First-principles data

## Tl3NbSe4 (I-43m)
PET-OMat-S (machine-learned potential) results
unit-cell volume: 522.5 Å³
number of atoms in the cell: 16

## Cd4AsP7 (P2)
DFT-PBEsol results
unit-cell volume: 264.7 Å³
number of atoms in the cell: 12

## AgPd4NiSn2 (Amm2)
DFT-PBEsol results
unit-cell volume (16 atoms): 248.5 Å³

## Ba2AuO2Cl (R-3m)
AM05 results
unit-cell volume (hexagonal axes): 461.8 Å³
number of formula units Z: 3

## CoNiAl2 (Cmcm)
EAM (force field) results
unit-cell volume (16 atoms): 211.1 Å³
volume per atom: 13.19 Å³

## indium(I) selenide (P-3m1)
PET-MAD-S 1.6 (machine-learned potential) results
unit-cell volume: 84.02 Å³
number of formula units Z: 1

## lithium aluminum oxide (Cm)
hybrid DFT (HSE06) results
unit-cell volume (32 atoms): 367.2 Å³

## RbSb2Se4 (P-1)
DFT (r2SCAN) results
unit-cell volume (Z = 2): 443.0 Å³

## antifluorite K2O (Fm-3m)
DFT (LDA) results
unit-cell volume (Z = 4): 237.1 Å³
volume per atom: 19.76 Å³

## SnGeBi2Se5 (Cm)
PET-OMAD-S (machine-learned potential) results
unit-cell volume (18 atoms): 495.7 Å³

## GaAl2N3 (P4/nmm)
PET-OMAD-S (machine-learned potential) results
unit-cell volume: 104.2 Å³
number of formula units Z: 2

## RbCaAt3 (P63/mmc)
PET-MAD-S 1.6 (machine-learned potential) results
unit-cell volume (Z = 2): 487.8 Å³
volume per atom: 48.78 Å³

## Mg14MnBi (Amm2)
DFT (r2SCAN) results
unit-cell volume: 718.4 Å³
number of atoms in the cell: 32

## RbMgAlF6 (Imma)
r²SCAN+rVV10 results
unit-cell volume: 487.8 Å³
number of formula units Z: 4
volume per atom: 13.55 Å³

## CdZn3Te4 (P3m1)
DFT-PBE results
unit-cell volume (8 atoms): 249.1 Å³

## CaRu2Ge2 (I4/mmm)
DFT (r2SCAN) results
unit-cell volume: 180.5 Å³
number of formula units Z: 2

## Al3P2As (C222)
DFT-PBEsol results
unit-cell volume (Z = 4): 509.9 Å³

## mercuric sulfide (P3221)
DFT-PBE results
unit-cell volume: 168.5 Å³
number of atoms in the cell: 6

## MgCd4ZnS6 (P3m1)
DFT (r2SCAN) results
unit-cell volume (Z = 1): 287.7 Å³

## SrTiNb2N5 (Cmcm)
r²SCAN+rVV10 results
unit-cell volume: 424.4 Å³
number of formula units Z: 4

## W15Tc (Pm-3m)
DFT (r2SCAN) results
unit-cell volume: 253.0 Å³
number of atoms in the cell: 16
volume per atom: 15.81 Å³

## CaLaMgAg (F-43m)
DFT (r2SCAN) results
unit-cell volume: 457.0 Å³
number of formula units Z: 4

## AuCrS2 (R-3m)
PET-OMat-S (machine-learned potential) results
unit-cell volume (hexagonal axes, 12 atoms): 232.4 Å³

## K3TaNb2O9 (Cmmm)
DFT-PBEsol results
unit-cell volume: 380.0 Å³
number of atoms in the cell: 30